Calculated properties

## tetragonal Mn2 Pu1 Si2 (space group I4/mmm)
r²SCAN results
electrons per atom (filled shells, Pu 6d): 2.8
band centre from the Fermi level (filled shells, Pu 6d): -3.29 eV
electrons per atom (filled shells, Pu 5f): 5.3
band centre from the Fermi level (filled shells, Pu 5f): -1.23 eV
electrons per atom (filled shells, Mn 3d): 5.6
band centre from the Fermi level (filled shells, Mn 3d): -2.86 eV

## Mg2ZrTi (space group P4mm)
r²SCAN results
electrons per atom (filled shells, Zr 4d): 3.4
band centre from the Fermi level (filled shells, Zr 4d): -1.53 eV
electrons per atom (filled shells, Ti 3d): 2.9
band centre from the Fermi level (filled shells, Ti 3d): -1.20 eV

## MoFe6Al5 (space group Cmmm)
r²SCAN results
electrons per atom (filled shells, Mo 4d): 5.3
band centre from the Fermi level (filled shells, Mo 4d): -3.19 eV
electrons per atom (filled shells, Fe 3d): 6.9
band centre from the Fermi level (filled shells, Fe 3d): -2.22 eV
electrons per atom (filled shells, Al 3p): 2.4
band centre from the Fermi level (filled shells, Al 3p): -3.98 eV

## Pd2In2O7 (space group Fd-3m)
r²SCAN results
electrons per atom (filled shells, Pd 4d): 7.8
band centre from the valence band top (filled shells, Pd 4d): -3.46 eV
electrons per atom (filled shells, In 5s): 0.6
band centre from the valence band top (filled shells, In 5s): -4.78 eV
electrons per atom (filled shells, In 5p): 0.7
band centre from the valence band top (filled shells, In 5p): -3.22 eV

## tetragonal Bi1 Cr1 O6 Sn1 (space group P4₂nm)
r²SCAN+U results
electrons per atom (filled shells, Sn 5s): 0.6
band centre from the valence band top (filled shells, Sn 5s): -7.03 eV
electrons per atom (filled shells, Sn 5p): 0.9
band centre from the valence band top (filled shells, Sn 5p): -4.59 eV
electrons per atom (filled shells, O 2p): 5.0
band centre from the valence band top (filled shells, O 2p): -3.10 eV

## tetragonal In1 Pd4 Si3 Sr2 (space group P4̄m2)
r²SCAN results
electrons per atom (filled shells, Pd 4d): 9.3
band centre from the Fermi level (filled shells, Pd 4d): -3.65 eV
electrons per atom (filled shells, In 5s): 1.3
band centre from the Fermi level (filled shells, In 5s): -5.78 eV
electrons per atom (filled shells, In 5p): 2.2
band centre from the Fermi level (filled shells, In 5p): -3.12 eV

## orthorhombic Sm2 Tl1 (space group Pmmn)
r²SCAN results
electrons per atom (filled shells, Sm 5d): 2.1
band centre from the Fermi level (filled shells, Sm 5d): -1.29 eV
electrons per atom (filled shells, Tl 6s): 1.3
band centre from the Fermi level (filled shells, Tl 6s): -6.72 eV
electrons per atom (filled shells, Tl 6p): 2.4
band centre from the Fermi level (filled shells, Tl 6p): -1.46 eV

## orthorhombic Cr2 Ga1 O7 Sr2 Y1 (space group Ima2)
r²SCAN+U results
electrons per atom (filled shells, Cr 3d): 4.4
band centre from the valence band top (filled shells, Cr 3d): -1.78 eV
electrons per atom (filled shells, O 2p): 5.1
band centre from the valence band top (filled shells, O 2p): -3.81 eV

## Zr2SnSiTe2 (space group P-4m2)
r²SCAN results
electrons per atom (filled shells, Si 3p): 2.9
band centre from the Fermi level (filled shells, Si 3p): -3.36 eV
electrons per atom (filled shells, Te 5s): 1.7
band centre from the Fermi level (filled shells, Te 5s): -12.16 eV
electrons per atom (filled shells, Te 5p): 4.3
band centre from the Fermi level (filled shells, Te 5p): -3.86 eV

## Mg4Pt2Ag3 (space group C2/m)
r²SCAN results
electrons per atom (filled shells, Pt 5d): 9.5
band centre from the Fermi level (filled shells, Pt 5d): -3.06 eV
electrons per atom (filled shells, Ag 4d): 9.9
band centre from the Fermi level (filled shells, Ag 4d): -5.28 eV

## orthorhombic distrontium divanadate (space group Cmc2₁)
r²SCAN results
electrons per atom (filled shells, V 3d): 2.9
band centre from the valence band top (filled shells, V 3d): -4.22 eV
electrons per atom (filled shells, O 2p): 4.9
band centre from the valence band top (filled shells, O 2p): -2.94 eV

## monoclinic Ag3 Au4 In2 (space group C2/m)
r²SCAN results
electrons per atom (filled shells, Ag 4d): 9.8
band centre from the Fermi level (filled shells, Ag 4d): -4.94 eV
electrons per atom (filled shells, Au 5d): 9.7
band centre from the Fermi level (filled shells, Au 5d): -4.69 eV
electrons per atom (filled shells, In 5s): 1.4
band centre from the Fermi level (filled shells, In 5s): -6.10 eV

## MnPt8Cu2 (space group C2/m)
r²SCAN results
electrons per atom (filled shells, Mn 3d): 5.5
band centre from the Fermi level (filled shells, Mn 3d): -2.91 eV
electrons per atom (filled shells, Pt 5d): 9.0
band centre from the Fermi level (filled shells, Pt 5d): -3.39 eV
electrons per atom (filled shells, Cu 3d): 9.7
band centre from the Fermi level (filled shells, Cu 3d): -2.34 eV

## monoclinic As1 F7 Hg1 (space group P2₁/c)
r²SCAN+rVV10 results
electrons per atom (filled shells, Hg 5d): 9.9
band centre from the valence band top (filled shells, Hg 5d): -3.32 eV
electrons per atom (filled shells, As 4s): 0.6
band centre from the valence band top (filled shells, As 4s): -9.18 eV
electrons per atom (filled shells, As 4p): 0.9
band centre from the valence band top (filled shells, As 4p): -5.39 eV

## triclinic C₁₃H₁₁BrO₅ (space group P1̄)
r²SCAN+rVV10 results
electrons per atom (filled shells, Br 4p): 5.0
band centre from the valence band top (filled shells, Br 4p): -2.31 eV

## tetragonal La2 P4 Pd1 Pt3 (space group P4̄m2)
r²SCAN results
electrons per atom (filled shells, Pt 5d): 8.8
band centre from the Fermi level (filled shells, Pt 5d): -4.40 eV
electrons per atom (filled shells, P 3p): 3.5
band centre from the Fermi level (filled shells, P 3p): -4.58 eV

## monoclinic copper(II) selenate (space group C2/c)
r²SCAN+U results
electrons per atom (filled shells, Cu 3d): 9.2
band centre from the valence band top (filled shells, Cu 3d): -3.32 eV
electrons per atom (filled shells, Se 4p): 1.4
band centre from the valence band top (filled shells, Se 4p): -5.98 eV
electrons per atom (filled shells, O 2p): 4.9
band centre from the valence band top (filled shells, O 2p): -2.94 eV

## tetragonal Ir1 Mg4 Pd3 (space group P4/mmm)
r²SCAN results
electrons per atom (filled shells, Ir 5d): 8.7
band centre from the Fermi level (filled shells, Ir 5d): -2.02 eV
electrons per atom (filled shells, Pd 4d): 9.6
band centre from the Fermi level (filled shells, Pd 4d): -3.20 eV

## monoclinic Ca1 H1 O12 P3 V2 (space group P2₁/c)
r²SCAN+U results
electrons per atom (filled shells, V 3d): 3.0
band centre from the valence band top (filled shells, V 3d): -2.30 eV
electrons per atom (filled shells, H 1s): 0.4
band centre from the valence band top (filled shells, H 1s): -9.15 eV
electrons per atom (filled shells, P 3p): 1.0
band centre from the valence band top (filled shells, P 3p): -6.72 eV

## monoclinic O6 Pm2 Rb3 Sm1 (space group C2/m)
r²SCAN results
electrons per atom (filled shells, Rb 4p): 5.9
band centre from the valence band top (filled shells, Rb 4p): -9.91 eV
electrons per atom (filled shells, Pm 5d): 1.3
band centre from the valence band top (filled shells, Pm 5d): -1.46 eV
electrons per atom (filled shells, Sm 5d): 1.3
band centre from the valence band top (filled shells, Sm 5d): -1.45 eV

## tetragonal Al4 Ca2 Cu1 Pd3 (space group P4̄m2)
r²SCAN results
electrons per atom (filled shells, Pd 4d): 9.4
band centre from the Fermi level (filled shells, Pd 4d): -3.80 eV
electrons per atom (filled shells, Cu 3d): 9.8
band centre from the Fermi level (filled shells, Cu 3d): -3.45 eV
electrons per atom (filled shells, Al 3p): 2.4
band centre from the Fermi level (filled shells, Al 3p): -2.82 eV

## Hf5Zr3N2 (space group Ibam)
r²SCAN results
electrons per atom (filled shells, Hf 5d): 2.9
band centre from the Fermi level (filled shells, Hf 5d): -1.65 eV
electrons per atom (filled shells, Zr 4d): 2.9
band centre from the Fermi level (filled shells, Zr 4d): -1.81 eV
electrons per atom (filled shells, N 2p): 4.1
band centre from the Fermi level (filled shells, N 2p): -5.01 eV

## hexagonal Fe6 Ge6 Mn1 (space group P6/mmm)
r²SCAN results
electrons per atom (filled shells, Ge 4p): 3.0
band centre from the Fermi level (filled shells, Ge 4p): -4.38 eV

## tetragonal Ga1 In4 (space group P4/nbm)
r²SCAN results
electrons per atom (filled shells, In 5s): 1.2
band centre from the Fermi level (filled shells, In 5s): -4.67 eV
electrons per atom (filled shells, In 5p): 1.7
band centre from the Fermi level (filled shells, In 5p): -3.57 eV
electrons per atom (filled shells, Ga 4s): 1.1
band centre from the Fermi level (filled shells, Ga 4s): -6.20 eV